First-principles data

r2SCAN gives RbCoTe2 (rubidium cobalt telluride) [P-3m1] a volume of the unit cell of 111.2 Å³ and a number of formula units Z of 1.
HSE06 predicts that ZnRuAs (zinc ruthenium arsenide) [P4/nmm] has a volume of the unit cell (6 atoms) of 94.76 Å³.
PBEsol predicts that Ge3Sn [R3m] has a volume of the unit cell (hexagonal axes) of 312.2 Å³ and a number of formula units Z of 3.
r2SCAN predicts that Ta2MnOs [Fm-3m] has a volume of the unit cell of 243.7 Å³, a number of atoms in the cell of 16 and a volume per atom of 15.23 Å³.
r2SCAN+U predicts that Mg24CrV5O30 (magnesium chromium vanadium oxide) [P1] has a volume of the unit cell (60 atoms) of 569.4 Å³.
PBEsol gives Pb3Si3C8 [R3m] a volume of the unit cell (hexagonal axes, 42 atoms) of 541.9 Å³ and a volume per atom of 12.90 Å³.
PBEsol gives Al2B3P5 [R3m] a volume of the unit cell (hexagonal axes, 30 atoms) of 444.4 Å³ and a volume per atom of 14.81 Å³.
rev-vdW-DF2 predicts that Hf2Br3Cl3 [P-62m] has a volume of the unit cell of 226.8 Å³ and a number of formula units Z of 1.
r2SCAN+D3(BJ)-ATM gives YBS3 [C2/m] a volume of the unit cell of 359.1 Å³ and a number of formula units Z of 4.
r2SCAN+U gives Mn3Cr3Ti2O16 [P1] a volume of the unit cell of 253.7 Å³ and a number of formula units Z of 1.
PBEsol predicts that the Ca-Zn-Cu compound CaZn3Cu2 [Cmmm] has a volume of the unit cell (12 atoms) of 190.3 Å³.
PBE+D3 gives gallium orthophosphate (GaPO4) [I-4] a volume of the unit cell (12 atoms) of 176.6 Å³.
rVV10 gives YSc3S6 (yttrium scandium sulfide) [Cm] a volume of the unit cell of 455.4 Å³ and a number of formula units Z of 2.
MACE-MPA-0 (machine-learned potential) gives cubic perovskite calcium ferrate(IV) [Pm-3m] a volume of the unit cell (Z = 1) of 57.64 Å³.
PBEsol gives lithium gallium oxide (LiGaO2) [P63/mmc] a volume of the unit cell of 86.59 Å³ and a number of atoms in the cell of 8.
r2SCAN+D3(BJ)-ATM predicts that Hg5Se4Te [R3m] has a volume of the unit cell (hexagonal axes) of 909.1 Å³ and a number of atoms in the cell of 30.
SevenNet-0 (machine-learned potential) predicts that SnSi2O6 [C222] has a volume of the unit cell of 297.9 Å³, a number of formula units Z of 2 and a volume per atom of 16.55 Å³.
r2SCAN+rVV10 gives SrCaSe2 (strontium calcium selenide) [R-3m] a volume of the unit cell (hexagonal axes) of 336.5 Å³ and a number of atoms in the cell of 12.
HSEsol gives argutite (germania) a volume of the unit cell (6 atoms) of 54.48 Å³.
PBEsol predicts that Mg3CdZn2O6 (magnesium cadmium zinc oxide) [Cm] has a volume of the unit cell (24 atoms) of 300.5 Å³.
PBEsol gives Pb5CdSe3Te3 [P3m1] a volume of the unit cell (12 atoms) of 355.8 Å³.
r2SCAN+rVV10 predicts that BaZn(OH)4 [P4bm] has a volume of the unit cell of 222.8 Å³ and a number of formula units Z of 2.
PBEsol gives RbKMgSnTe4 [P422] a volume of the unit cell of 542.0 Å³ and a number of atoms in the cell of 16.
r2SCAN predicts that SnSi4C [Cm] has a volume of the unit cell of 225.2 Å³ and a number of atoms in the cell of 12.
PBEsol predicts that rock-salt germanium monoselenide [Fm-3m] has a volume of the unit cell of 172.2 Å³ and a number of formula units Z of 4.
r2SCAN gives K2La(NO3)5·2H2O [Fdd2] a volume of the unit cell (232 atoms) of 2970 Å³.
PBE+D3(BJ) predicts that Na3SI [Pm-3m] has a volume of the unit cell (Z = 1) of 141.9 Å³.
r2SCAN+U+rVV10 gives vanadium triiodide (VI3) [P63/mcm] a volume of the unit cell (8 atoms) of 286.9 Å³.
PBE+D3(BJ) predicts that MgCaCl2Br2 [Cm] has a volume of the unit cell (12 atoms) of 324.1 Å³.
MEAM (force field) gives titanium aluminide (TiAl) [P4/nmm] a volume of the unit cell (4 atoms) of 67.36 Å³ and a volume per atom of 16.84 Å³.
rVV10 gives TiZr4S3Se7 [P3m1] a volume of the unit cell of 367.2 Å³ and a number of formula units Z of 1.
PBEsol predicts that YAlO2S [P4mm] has a volume of the unit cell (5 atoms) of 71.84 Å³ and a volume per atom of 14.37 Å³.